With DFT (r2SCAN), we obtain for LaPd3Al2 [P6/mmm] a formation energy from the elements of -0.90 eV/atom.

With r2SCAN+rVV10, we obtain for CdAsS3 [C2/m] a formation energy from the elements of -0.34 eV/atom.

Calculations on CaSn$_{2}$ [No. 186] with DFT (r2SCAN) yield a formation energy from the elements of -0.53 eV/atom.

With DFT (r2SCAN), we obtain for lithium ozonide (LiO$_{3}$) [No. 8] a formation energy from the elements of -0.63 eV/atom.